[r2SCAN+rVV10] Ba6BiSb2P (P21/c): theoretical V(∂Eg^dir/∂V) = -0.04 eV, bulk modulus −V(∂P/∂V) = 23.9 GPa
[r2SCAN] ZnInAlS4 (I-4): theoretical V(∂Eg^dir/∂V) = -2.92 eV, bulk modulus −V(∂P/∂V) = 45.5 GPa